First-principles data

HSE06 gives an iridium-for-hafnium substitution (IrHf) in a-Hf16.67Si16.67O66.67 (mean over sites) (remark: this method missed its lab check; a learned potential made the glass) an ε_vert(-1→0) − E_VBM of 1.36 eV, a vertical charge transition level below the CBM, charge -1 to 0 of 4.57 eV, an ε_vert(-2→-1) − E_VBM of 2.30 eV, a vertical charge transition level below the CBM, charge -2 to -1 of 3.64 eV, an ε_vert(-2→-3) − E_VBM of 5.89 eV and a vertical charge transition level below the CBM, charge -2 to -3 of 0.05 eV.